Computed values

According to SevenNet-l3i5 (machine-learned potential), ScNi<sub>6</sub>Zn in P-6m2 has an elastic constant C44 of 47.71 GPa, a Poisson's ratio (Hill average) of 0.369, a longitudinal speed of sound in a polycrystal of 5.388 km/s, a transverse speed of sound in a polycrystal of 2.457 km/s and an elastic Debye temperature of 360.1 K. At the r²SCAN+U level, Li<sub>2</sub>CoSnO<sub>4</sub> in C2 shows a distance to the next valence band of its spin of 0.09 eV.